Calculated properties

MVS run on rhombohedral Bi2Ru3Ti2 in R3m, rhombohedral finished: effective mass of electrons = 0.72 mₑ
r²SCAN run on trigonal TlAsTeO6 in P312, trigonal finished: calculated minimum direct band gap with spin-orbit coupling = 2.73 eV
PBEsol with spin–orbit coupling run on monoclinic Ta2Te3 in C2/m, monoclinic finished: phonon energy ħω below which 50% of the resistivity ρ(77 K) arises = 9.9 meV
r²SCAN run on cubic AlRuNiHf in F-43m, cubic finished: plasma energy ħω_p = 4.44 eV, rms Fermi velocity ⟨v_F²⟩^(1/2) = 4.39 ×10⁵ m/s, product of resistivity and mean free path = 11.8 ×10⁻¹⁶ Ω m², spin polarization P of the electric current = 31 %
GGA-PBEsol run on NaLa2TaO6 in P21/c, +2.25% shear strain between [010] and [100] finished: strain energy = 1.172 meV per atom, shear stress τ = 1.218 GPa
r²SCAN run on YHfNi2Si2 in P-6m2 finished: incompressibility = 138 GPa
r²SCAN run on monoclinic Sn2NiMg2 in C2/m, monoclinic finished: interband imaginary permittivity ε″ at 3 eV = 19, interband imaginary permittivity ε″ at 5 eV = 6.4
r²SCAN run on monoclinic Mg2TeO5 in C2/c, monoclinic finished: elastic constant C11 = 203 GPa, elastic constant C12 = 88.5 GPa, elastic constant C13 = 97.2 GPa, elastic constant C22 = 258 GPa, elastic constant C23 = 82.2 GPa, elastic constant C33 = 276 GPa